LiAlHf$_2$O$_6$ (space group Pmm2) | DFT (r2SCAN) | conventional cell volume: 125.1 Å³ | number of formula units Z: 1
FeNi$_6$Sb (space group P$\bar{6}$m2) | DFT (r2SCAN) | conventional cell volume (8 atoms): 93.92 Å³ | volume per atom: 11.74 Å³